NiCoCrO₄ in P4₁, #76; r²SCAN+U; formation energy: -1.61 eV per atom
Na2Ti5B12 in R-3m; r²SCAN+rVV10; formation energy: -0.85 eV per atom
Ti₁₀Cd₂PbB₁₆ in Immm, #71; DFT (r2SCAN); formation energy: -0.90 eV per atom
MnCoN₂ in I4̄2d, #122; AM05 (remark: doubtful: it includes the strain energy of another functional's geometry); formation energy: -0.39 eV per atom
LiCuGa₂Se₂S₂ in C2, #5; r²SCAN+rVV10 (remark: doubtful: it includes the strain energy of another functional's geometry); formation energy: -0.89 eV per atom
NbTeF₂ in Cmcm, #63; r²SCAN+rVV10; formation energy: -2.13 eV per atom
CaMgCu in P2₁/c, #14; DFT (r2SCAN); formation energy: -0.10 eV per atom
Sc3Co8In in P3m1; DFT (r2SCAN); formation energy: -0.23 eV per atom